Computed values

1. GaCdTiMg in Pmmm, -0.5% biaxial strain parallel to (010): LDA N(E) within ~0.2 eV of E_F 0.463 states/eV per atom, average band velocity magnitude at E_F 4.317 10⁵ m/s, strain energy per atom 0.469 meV/atom, mean in-plane stress σ_∥ (positive = tensile) -0.886 GPa
2. CaAg2GaS4 in I-42m: HISS N(E) within ~0.2 eV of E_F 0.240 states/eV per atom
3. Co3Cu5 in P4mm: r2SCAN N(E) within ~0.2 eV of E_F 0.498 states/eV per atom, spin polarisation of the electronic states near the Fermi level -53.12 %, maximum spin magnetic moment on a single atom 1.900 μ_B
4. Mg4IrRhGe2 in P-6m2: LDA N(E) within ~0.2 eV of E_F 0.324 states/eV per atom
5. Mn2N in P42/mnm: PBEsol+SOC N(E) within ~0.2 eV of E_F 0.881 states/eV per atom, maximum spin magnetic moment on a single atom 2.269 μ_B, max. abs. orbital moment on a single atom 0.020 μ_B [observed: Mn2N (ξ-Fe2N type, Pbcn): ordered moment = 1.4 μB (for Mn, 230 K, neutron diffraction)]
6. PbGe2 in Imm2: optB88-vdW N(E) within ~0.2 eV of E_F 0.176 states/eV per atom
7. ordered BaPdSi0.5Ge2.5 in Amm2, sheared by +3.6% between the [010] and [100] axes: HISS N(E) within ~0.2 eV of E_F 0.291 states/eV per atom, shearing stress (τ) 0.848 GPa
8. LaPtGe2 in Cmcm, (001) surface, 6.6 Å film: PBEsol N(E) within ~0.2 eV of E_F 0.848 states/eV per atom
9. LaAu in Cmcm, on the lattice of LaNi: HSE06 N(E) within ~0.2 eV of E_F 0.488 states/eV per atom, average band velocity magnitude at E_F 5.811 10⁵ m/s
10. NaCl-type MoN: WC N(E) within ~0.2 eV of E_F 0.865 states/eV per atom, average band velocity magnitude at E_F 5.902 10⁵ m/s
11. PbGe9 in I-4m2: mBEEF N(E) within ~0.2 eV of E_F 0.039 states/eV per atom
12. AuMoV2 in P4/mmm, (110) facet, 4.4 Å thick: vdW-DF3-opt1 N(E) within ~0.2 eV of E_F 1.288 states/eV per atom
13. SrCaCu2 in Amm2: LDA N(E) within ~0.2 eV of E_F 0.530 states/eV per atom, average band velocity magnitude at E_F 5.257 10⁵ m/s
14. HfVGa in P4/nmm, (100) surface, 9.2 Å film: r2SCAN N(E) within ~0.2 eV of E_F 0.962 states/eV per atom
15. Zr5C4N in Immm, (010) facet, 4.6 Å thick: HSE06 N(E) within ~0.2 eV of E_F 0.220 states/eV per atom
16. Pd2CoTi2Si4 in P-3m1: HSE06 N(E) within ~0.2 eV of E_F 0.475 states/eV per atom